First-principles data

- Al4GeO8 (C2/m): derived from the RPA on the volume (on r2SCAN's orbitals) density by the RPA 3.953 g/cm³ [measured: Al4GeO8 (phase not stated): density 3.63 g/cm³]